{"compound": "Rh2In9", "space_group": "P21/c", "method": "r2SCAN", "volumetric mass density [g/cc]": 8.53, "E_coh [eV/atom]": 3.24, "Fermi-level density of states [per eV per atom]": 0.30}
{"compound": "O5Si2Tl2", "space_group": "P321, #150", "method": "r2SCAN+rVV10", "volumetric mass density [g/cc]": 5.71, "formation energy ΔEcp relative to the most competing phases [meV per atom]": 84, "E_coh [eV/atom]": 5.42}
{"compound": "F6HgMg2", "space_group": "Pmn21, #31", "method": "r2SCAN", "volumetric mass density [g/cc]": 5.56, "formation energy ΔEcp relative to the most competing phases [meV per atom]": 38, "E_coh [eV/atom]": 4.07}
{"compound": "BaBeH4O4", "space_group": "I41/a, #88", "method": "r2SCAN+rVV10", "volumetric mass density [g/cc]": 3.67, "formation energy ΔEcp relative to the most competing phases [meV per atom]": 31, "E_coh [eV/atom]": 4.58}
{"compound": "FeGa2MnNi4", "space_group": "P4/mmm, #123", "method": "r2SCAN", "volumetric mass density [g/cc]": 8.52, "formation energy ΔEcp relative to the most competing phases [meV per atom]": 16, "E_coh [eV/atom]": 4.33, "Fermi-level density of states [per eV per atom]": 0.67}
{"compound": "KLiTe", "space_group": "P4/nmm, #129", "method": "r2SCAN+rVV10", "volumetric mass density [g/cc]": 3.27, "formation energy ΔEcp relative to the most competing phases [meV per atom]": -69, "E_coh [eV/atom]": 2.94}
{"compound": "Bi2IO4Y", "space_group": "P4/mmm, #123", "method": "r2SCAN+rVV10", "volumetric mass density [g/cc]": 7.97, "formation energy ΔEcp relative to the most competing phases [meV per atom]": -68, "E_coh [eV/atom]": 4.94}
{"compound": "RbNaSiO3", "space_group": "P21", "method": "r2SCAN", "volumetric mass density [g/cc]": 3.48, "formation energy ΔEcp relative to the most competing phases [meV per atom]": 18, "E_coh [eV/atom]": 5.01}